Calculated properties

Task: estimate the optB86b-vdW result for BiOS (Cmce) (remark: with spin-orbit coupling).
Answer: formation energy with respect to competing phases 75 meV atom⁻¹

Task: estimate the r²SCAN+U result for Mg3FeO4 (I4/mcm).
Answer: formation energy with respect to competing phases 13 meV atom⁻¹

Q: What does r²SCAN+U give for Li3Ag4Fe2Cr3O16 (Cm)?
A: The formation energy with respect to competing phases is 81 meV atom⁻¹.

Q: What does r2SCAN give for Ni3Pd13Te2 (C2/m)?
A: The formation energy with respect to competing phases is 34 meV atom⁻¹ and the D(EF) is 0.63 per eV per atom.

Task: estimate the r2SCAN result for Zn22Be3S24 (P1).
Answer: formation energy with respect to competing phases 50 meV atom⁻¹

Task: estimate the r2SCAN result for GaTi2SiN5 (P2_1/c).
Answer: formation energy with respect to competing phases 64 meV atom⁻¹

Task: estimate the r2SCAN result for ZnGaN2 (P3m1).
Answer: formation energy with respect to competing phases 39 meV atom⁻¹

Task: estimate the r2SCAN result for CsTe2S4 (P1) (remark: with spin-orbit coupling).
Answer: formation energy with respect to competing phases 45 meV atom⁻¹

Q: What does r²SCAN+rVV10 give for Zn9Ga4Te11 (Pm)?
A: The formation energy with respect to competing phases is 23 meV atom⁻¹.

Q: What does r2SCAN give for Tl5PbSi3 (P2_1/m)?
A: The formation energy with respect to competing phases is 33 meV atom⁻¹ and the D(EF) is 0.32 per eV per atom.

Q: What does r2SCAN give for Li2HfTiIr2GeSi (R3m)?
A: The formation energy with respect to competing phases is 29 meV atom⁻¹.

Q: What does r2SCAN give for Y2Pt2In (P4/mbm) (remark: with spin-orbit coupling)?
A: The formation energy with respect to competing phases is 38 meV atom⁻¹.

Task: estimate the r2SCAN result for Mg2InRuO6 (R3).
Answer: formation energy with respect to competing phases 28 meV atom⁻¹

Q: What does r2SCAN give for MnFeAl (I4mm)?
A: The formation energy with respect to competing phases is 96 meV atom⁻¹ and the D(EF) is 1.09 per eV per atom.

Q: What does r2SCAN give for PtAg6 (R-3m) (remark: with spin-orbit coupling)?
A: The formation energy with respect to competing phases is 52 meV atom⁻¹.